Simulation summary

MoGe2 (molybdenum digermanide) [P6_222]; r²SCAN+D3(BJ)-ATM; cell volume (9 atoms) 133.9 Å³